First-principles data

According to r²SCAN+rVV10, RbK4I5 (space group I4/mmm) has a unit cell volume of 884.2 Å³ and a number of formula units Z of 2.
At the r2SCAN meta-GGA level, BaCuGaH6 (space group P3m1) shows a cell volume of 116.9 Å³ and a number of atoms in the cell of 9.
At the r2SCAN meta-GGA level, Cu1 Mo1 Ti1 V1 (space group F-43m) shows a volume of the unit cell of 226.3 Å³ and a number of formula units Z of 4.
At the HISS level, Cd3 S2 Te4 Zn3 (space group P3m1) shows a cell volume of 340.3 Å³ and a number of atoms in the cell of 12.
According to DFT (PBEsol), Cd1 Mg1 Te2 (space group Pmn2_1) has a volume of the unit cell of 270.3 Å³, a number of atoms in the cell of 8 and a volume per atom of 33.78 Å³.
According to r2SCAN meta-GGA, B30 C6 Mg2 N24 Zn1 (space group P-3) has a conventional cell volume of 593.5 Å³ and a number of formula units Z of 1.
At the DFT (PBEsol) level, Ge2 Nb1 Sc2 Ta1 (space group P-4m2) shows a cell volume of 110.9 Å³ and a number of formula units Z of 1.
At the rVV10 level, Bi2 O4 Sr1 (space group R-3m) shows a unit cell volume (hexagonal axes, Z = 3) of 415.2 Å³.
According to r2SCAN meta-GGA, Cd3 S3 Se1 Zn1 (space group R3m) has a volume of the unit cell (hexagonal axes) of 590.7 Å³ and a number of formula units Z of 3.
According to B3PW91, K1 Na1 O1 (space group P3m1) has a volume of the conventional unit cell of 61.56 Å³, a number of formula units Z of 1 and a volume per atom of 20.52 Å³.
According to DFT (PBEsol), Ta4Pt (space group Fmmm) has a conventional cell volume of 341.6 Å³ and a number of formula units Z of 4.
At the r2SCAN meta-GGA level, Nb2Mo4Co7 (space group R3m) (remark: doubtful) shows a unit-cell volume (hexagonal axes, Z = 3) of 516.0 Å³.
According to DFT (PBE), B4 Cr1 Sc1 (space group Pbam) has a volume of the conventional unit cell (24 atoms) of 215.0 Å³.
At the r2SCAN meta-GGA level, Ag1 Cu1 S4 Si1 Zn1 (space group I-4) shows a volume of the unit cell of 308.3 Å³ and a number of formula units Z of 2.
According to vdW-DF3-opt1, Ag1 Pt1 Ti4 (space group P4/mmm) has a unit cell volume of 97.57 Å³ and a number of formula units Z of 1.
At the DFT (PBEsol) level, Au1 In2 Pd5 (space group I4/mmm) shows a cell volume (16 atoms) of 255.5 Å³.
According to PET-OMat-S (machine-learned potential), Al1 Ga1 In2 N4 (space group Pm) has a unit cell volume of 107.5 Å³ and a number of atoms in the cell of 8.
According to r²SCAN+rVV10, carborundum (space group Pm-3n) has a cell volume V (Z = 6) of 150.2 Å³.
According to r2SCAN meta-GGA, La2 Li1 O6 Ta1 (space group P2_1/c) has a volume of the unit cell of 258.6 Å³ and a number of atoms in the cell of 20.
According to SevenNet-0 (machine-learned potential), Co4 Ir2 Mo1 Nb1 (space group Amm2) has a unit cell volume (16 atoms) of 209.0 Å³.
According to GFN1-xTB (tight binding), nevskite (BiSe) (space group P-3m1) has a unit cell volume (12 atoms) of 320.4 Å³ and a volume per atom of 26.70 Å³.
At the DFT (PBE) level, C1 Cr3 Hf3 N5 (space group P3m1) shows a conventional cell volume (Z = 1) of 125.3 Å³.
At the PET-OMat-S+D3(BJ) (machine-learned potential) level, Ag3 S1 Se3 Ta1 (space group R3m) shows a cell volume V (hexagonal axes, Z = 3) of 669.3 Å³.
According to SOGGA, Cl4 Cu1 Ga1 (space group I-4) has a unit cell volume of 296.0 Å³ and a number of atoms in the cell of 12.
According to r²SCAN+rVV10, TiNi2Si2 (space group I4/mmm) has a unit cell volume (Z = 2) of 126.4 Å³ and a volume per atom of 12.64 Å³.
According to DFT (PBEsol), Al2 Fe3 Ga3 Li1 Pd1 (space group P4/nmm) has a conventional cell volume of 249.6 Å³ and a number of atoms in the cell of 20.
According to PET-OMAD-S+D3(BJ) (machine-learned potential), 1T-stannic selenide (space group P-3m1) has a conventional cell volume of 70.02 Å³ and a number of atoms in the cell of 3.
According to DFT (PBEsol), Mn5ZnGa4 (space group P4/mmm) has a volume of the conventional unit cell of 127.0 Å³ and a number of formula units Z of 1.
According to PET-OMat-S (machine-learned potential), Ca2 Mn1 O6 Ti1 (space group P4/mmm) has a conventional cell volume (Z = 1) of 113.0 Å³.
According to r2SCAN meta-GGA, Lu6 O11 Sr2 (space group C2/m) has a volume of the conventional unit cell (38 atoms) of 541.5 Å³.
At the r²SCAN+rVV10 level, Ag2 Al1 Te4 Tl1 (space group I-4) shows a cell volume (16 atoms) of 517.6 Å³.
According to HSEsol, Ag1 Al1 P2 Se6 (space group C2) has a volume of the conventional unit cell (Z = 2) of 475.2 Å³.